{"formula": "La2ZnIn2", "sg": "#12", "xc": "r2SCAN", "magnetic moment per formula unit [μB]": 0.41}
{"formula": "Mg3ZnGaTaO8", "sg": "#160", "xc": "r2SCAN", "magnetic moment per formula unit [μB]": 0.00}